Computed values

Calculations on Sr₂BiGaO₆ (#14) with DFT-r2SCAN yield an electron mass parallel to the b-axis of 0.48 mₑ, an effective electron mass along c* of 0.61 mₑ and an electron m* (∥ a) of 0.72 mₑ.

Calculations on RbSn2VBr8 (P-1) with r²SCAN+U+rVV10 yield an electron effective mass me* at 14° to [11̄1̄] of 6.8 mₑ, an effective electron mass at 25° to the a* axis of 7.9 mₑ and an electron effective mass me* at 20° to [011̄] of 18 mₑ.